Calculated properties

Crystal; Space group; Functional; Remark; Result
non-crystalline AlSrLaOxNy (Al:Sr:La = 75:15:10, O:N = 64:36); -; r2SCAN+rVV10; a learned potential made the glass; "S_vib(300 K) 1.95 k_B per atom; ZPVE 82.2 meV per atom"
trigonal Mg2Pd3Ga; P-3m1; r²SCAN; -; "energy above the convex hull 0.0 meV per atom; cohesive energy (E_coh) 3.81 eV per atom; DOS at E_F 0.37 per eV per atom; unrenormalized Sommerfeld coefficient γ_0 5.22 mJ/(mol K²); crystallographic density D_x 8.00 g/cm3"